We ran r2SCAN on HfZrTiNi3PdAs4 (Pm) and found that its DOS at E_F with SOC is 0.14 per eV per atom.

We ran r2SCAN+U on PbMn3(BO3)4 (#155) and found that its DOS at E_F with SOC is 0.16 per eV per atom.

When TaIrTe4 (#8) is calculated with r2SCAN+rVV10, the DOS at E_F with SOC is 0.09 per eV per atom.

We ran r2SCAN on CaPt2GeSi (#129) and found that its DOS at E_F with SOC is 0.43 per eV per atom.

When ScPTe (#59) is calculated with r2SCAN+rVV10, the DOS at E_F with SOC is 0.35 per eV per atom.

When Ce2NiBi4 (#115) is calculated with r2SCAN+rVV10, the DOS at E_F with SOC is 0.53 per eV per atom.

When HgMnSbI6 (#149) is calculated with r2SCAN+U+rVV10, the DOS at E_F with SOC is 0.28 per eV per atom.

When CoIrPt (#107) is calculated with r2SCAN, the DOS at E_F with SOC is 1.05 per eV per atom and the atomisation energy per atom including spin-orbit effects is 5.38 eV atom⁻¹.

We ran r2SCAN+rVV10 on Ba2BiSbSe5 (Cmc21) and found that its DOS at E_F with SOC is 0.10 per eV per atom.

We ran r2SCAN on Ca2NiPt4Sn3 (#115) and found that its DOS at E_F with SOC is 0.45 per eV per atom.

When L10 PtCd is calculated with r2SCAN, the DOS at E_F with SOC is 0.26 per eV per atom.

When MgPt4Ga2Al (R-3m) is calculated with r2SCAN, the DOS at E_F with SOC is 0.23 per eV per atom.